DFT results

Formula, Symmetry, Case, Theory, Remark, Result, experiment
CdNaPO4, I-4, "+3% (100) biaxial strain, out-of-plane dimension fixed", DFT (LDA), -, strain energy 10.26 meV/atom; average in-plane stress (tensile positive) 3.492 GPa, -
Cu2PtHf3, P-3m1, -, DFT (r2SCAN), -, unscreened Drude plasma energy 3.32 eV; smallest eigenvalue of the unscreened plasma frequency tensor 2.93 eV; lowest-energy plasmon 14.48 eV; quasi-static Q_LSPR (−ε1/ε2) at 633 nm 0.37; solar absorptance of an opaque sample 41 %; light transmittance τv of a 10 nm layer 34 %, -
sulvanite-type TaCu3S4, P-43m, Cl-on-S substitution, r2SCAN with HSE06 band edges, -, "zero-phonon transition energy for hole capture by the q = 0 defect 1.93 eV; structural relaxation energy after a defect of charge 0 captures a hole 0.36 eV; average phonon energy for hole capture in charge state 0 24 meV; S (Huang–Rhys, lower bound) for h⁺ capture at q = 0 15.0; classical hole capture barrier from the configuration coordinate diagram (initial charge 0) 1.69 eV; peak emission energy Eem for hole capture at charge 0 (if radiative) 1.57 eV", -
CuPt2Hf, I4/mmm, -, DFT (r2SCAN), -, ρ0λ within the basal plane 19.60 10⁻¹⁶ Ω m²; ρλ product along [001] 8.314 10⁻¹⁶ Ω m², -
MgPb4Se2Te3, R3m, -, MS2, doubtful: it includes the strain energy of another functional's geometry, heat of formation -0.33 eV per atom, -
hexagonal GeSb2Te4, R-3m, -, r2SCAN+SOC, "The undoped crystal's own electrons and holes change the coefficient by 10 μV/K or more up to 10¹⁸ per cm³ at 300 K, up to 10¹⁹ at 600 K and up to 10²⁰ at 900 K, and the second set's often at heavier doping and lower temperature too. Those values hang on the gap, and on giving electrons and holes the same relaxation time. r2SCAN usually makes a gap too narrow. HSE06 gives these bands a gap of 0.21 eV", 300 K thermoelectric power (TEP) without doping 20 uV/K; 600 K thermoelectric power (TEP) without doping 54 uV/K; 900 K thermoelectric power (TEP) without doping 45 uV/K, -
CuAsF6, C2/m, -, DFT (r2SCAN), -, number of electrons in occupied 2p states per F atom 5.4; centroid of the occupied F 2p PDOS (E_VBM = 0) -6.58 eV, -
MnN2H6Cl2, C2/m, -, r2SCAN+U+rVV10 shifted to the HSE06 gap, -, energy at which direct absorption first reaches 1 per micrometre 5.29 eV; calculated onset–gap separation (E_onset − E_gap) 0.53 eV; energy at which direct absorption first reaches 10 per micrometre 6.32 eV; direct absorption coefficient at 589 nm 0.00 per μm; ideal solar conversion efficiency of a 0.5 micron thick PV cell without phonon-assisted absorption 0.0 %, -
Sc2Mg, I4/mmm, -, DFT (r2SCAN), -, C_abs/V of a small sphere in water (400–700 nm) 24 μm²/μm³; C_abs/V of a small sphere in water (700–1350 nm) 6.1 μm²/μm³, -
PuPa3Rb4S12, Im-3m, -, r2SCAN+rVV10, -, bandgap calculated with spin–orbit coupling (SOC) 0.18 eV, -
TaNb4C5, Immm, -, DFT (r2SCAN), -, width of the hyperbolic region 0.00 eV; average imaginary part of the interband relative permittivity (800–2500 nm) 15, -
CaBa2F8, Cm, -, DFT (r2SCAN), -, "u_rms(Ba) along a at 298 K 0.102 Å; RMS atomic displacement (Ba, b axis, 298 K) 0.099 Å; rms displacement of Ba along c at 298 K 0.097 Å; u_rms(Ca) along a at 298 K 0.098 Å; RMS atomic displacement (Ca, b axis, 298 K) 0.099 Å; rms displacement of Ca along c at 298 K 0.122 Å", -
ordered Cs0.5K0.5Au, Amm2, -, hybrid DFT (HSE06), -, calculated electronic band gap 0.23 eV, -
AlIn2(001), C2/c, 11.1 Å thick layer, HISS, -, calculated electronic band gap 0.00 eV, -
4H-SiC, -, pair made of Si on the C site and N in an interstitial position, hybrid DFT (HSE06), Si_C–N_i can rearrange into a lower defect; N_i can rearrange into a lower defect, association energy for Fermi energy at mid-gap (isolated defects minus complex) 0.94 eV; association energy for Fermi energy at the conduction band edge (isolated defects minus complex) -0.03 eV, -
CoBiS2, R-3m, -, DFT (r2SCAN), -, width of the hyperbolic region 0.75 eV; average imaginary part of the interband relative permittivity (800–2500 nm) 10, -
CdO, F-43m, -, SevenNet-l3i5 (machine-learned potential), -, bulk modulus B0 100 GPa, CdO (Fm-3m): bulk modulus 140 GPa
tetragonal PbCsBr3, -, -, revM11, -, median energy of optical excitations 12.38 eV, -
Pu3Ce3LiS8, R-3m, -, DFT (r2SCAN), -, heat of formation -2.18 eV per atom, -
trigonal Se, P3221, -, DFT (LDA), -, lowest Γ-point phonon frequency excluding acoustic modes (imaginary reported as negative) 137.2 cm-1, -
Sb2Se, C2/m, -, r2SCAN+rVV10, -, elastic constant C46 17.4 GPa, -
CoPd2Ag, R-3m, -, DFT (r2SCAN), -, net magnetization 0.50 T; spin polarization at the Fermi level -66 %, -
Hf2Si, P63/mmc, -, DFT (r2SCAN), "metallic, and in good metals electrons carry most of the heat", Wiedemann–Franz electronic thermal conductivity at 300 K 22 W/(m·K); B/G 1.93; longitudinal sound velocity vL 4.48 km s⁻¹; transverse elastic wave velocity vt 2.48 km s⁻¹; average sound speed v_avg 2.76 km s⁻¹; TD 313 K; minimum lattice thermal conductivity 0.76 W/(m·K), -
MnCu2S3, Fdd2, -, DFT (r2SCAN), -, copper 3d density of states at the Fermi energy per eV per copper atom 0.43; manganese 3d density of states at the Fermi energy per eV per manganese atom 0.36; sulfur 3p density of states at the Fermi energy per eV per sulfur atom 0.47, -
CaF2(111) (Fm-3m) grown on CaO2(001) (I4/mmm), -, -, r2SCAN+rVV10, -, work of interfacial separation 0.560 J/m²; shortest distance across the interface 2.33 Å; interface dipole potential step ΔV 0.141 eV, -
CsGe, P-43n, temperature: 300, DFT (r2SCAN), -, "lattice thermal conductivity along the most conductive direction at 300 K (BTE, r2SCAN) 0.32 W/(m·K); lattice contribution to the thermal conductivity at 300 K (directional average, single isotope per element, r2SCAN + BTE) 0.32 W/(m·K); four-phonon scattering rate of heat-carrying phonons normalized to their total rate at 300 K (Boltzmann equation, r2SCAN functional) 7.8 %; phonon mean free path at 50% cumulative lattice thermal conductivity at 300 K (BTE, r2SCAN) 23.2 nm; r2SCAN phonon thermal conductivity in the a direction at 300 K from Boltzmann transport theory 0.32 W/(m·K); lattice contribution to the thermal conductivity along b at 300 K (Boltzmann transport, r2SCAN meta-GGA) 0.32 W/(m·K)", -
InZnScY, F-43m, -, SevenNet-l3i5 (machine-learned potential), -, lowest Γ-point phonon frequency excluding acoustic modes (imaginary reported as negative) 65.66 cm-1, -
"LaOCl(001) (P4/nmm) grown on BaSnO3(100) (Pm-3m), lattice match 2", -, -, r2SCAN+rVV10, -, work of interfacial separation 0.349 J/m²; shortest distance across the interface 2.91 Å; interface dipole potential step ΔV -0.340 eV, -
Sc8As4S3, C2/m, -, DFT (r2SCAN), -, phonon energy at 50% accumulation of the 77 K electrical resistivity 20 meV, -
Ca3Cu4Si4, Immm, "(010) surface, ending in Ca3Cu4Si4 over Ca3Cu4Si4", DFT (r2SCAN), -, γ_surf 1.24 J/m², -
ZnPt2Hf, I4/mmm, -, DFT (r2SCAN), -, plasma frequency 1.91 eV; root-mean-square Fermi velocity 5.60 ×10⁵ m/s; ρλ 79.4 ×10⁻¹⁶ Ω m²; plasma frequency along the direction where it is lowest 1.86 eV; Drude plasma energy (maximum over directions) 2.01 eV; resistivity × MFP along the best axis 70.4 ×10⁻¹⁶ Ω m², -
a-Si0.72Ca0.17Mg0.11O0.545N0.784, -, -, r2SCAN+rVV10, a learned potential made the glass; this method failed its lab check; its conductivities tend to be low, diffuson thermal conductivity (Allen-Feldman) at 300 K 1.08 W/(m·K); thermal diffusivity D at T = 300 K 0.519 mm²/s, -